r2SCAN+rVV10 with HSE06 band edges gives a NbAs(103) [I41md] contact to CaF2(111) [Fm-3m] (remark: this method failed a lab check: a barrier's change between two metals on one substrate) an n-type Schottky barrier of 3.46 eV and a p-type Schottky barrier of 6.03 eV. r2SCAN+rVV10 with HSE06 band edges gives an Ag(100) [Fm-3m] contact to RbF(100) [Fm-3m] (remark: this method failed a lab check: a barrier's change between two metals on one substrate) an n-type Schottky barrier of 3.13 eV and a p-type Schottky barrier of 4.61 eV. r2SCAN with hybrid band edges predicts that the Al2Hf2O7/single-layer MoTe2 heterojunction (remark: a learned potential made the glass; this method failed its lab check) has a conduction band lineup (Al2Hf2O7 measured from MoTe2) of 1.76 eV and a valence band lineup (MoTe2 measured from Al2Hf2O7) of 3.509 eV. r2SCAN+rVV10 with HSE06 band edges gives a ZrH2(101) [I4/mmm] contact to GeTe(11-20) [R3m] (remark: this method failed a lab check: a barrier's change between two metals on one substrate) an n-type Schottky barrier of 0.70 eV. r2SCAN+rVV10 with HSE06 band edges predicts that the interface between Ir(001) and AlF3(01−12) has an n-type Schottky barrier of 2.59 eV. r2SCAN+rVV10 with HSE06 band edges predicts that a TiSi2(111) [Fddd] contact to MnSe(100) [Fm-3m] (remark: this method failed a lab check: a barrier's change between two metals on one substrate) has an n-type Schottky barrier of 1.56 eV and a p-type Schottky barrier of 0.64 eV. r2SCAN+rVV10 with HSE06 band edges gives P63/mmc Be(0001) on I-42d ZnCN2(110), fit 2 (remark: this method failed a lab check: a barrier's change between two metals on one substrate) an n-type Schottky barrier of 2.93 eV and a p-type Schottky barrier of 1.99 eV. r2SCAN+rVV10 with HSE06 band edges gives an AuSn(10-11) [P63/mmc] contact to CdTe(100) [F-43m] (remark: this method failed a lab check: a barrier's change between two metals on one substrate) an n-type Schottky barrier of 0.484 eV and a p-type Schottky barrier of 0.807 eV.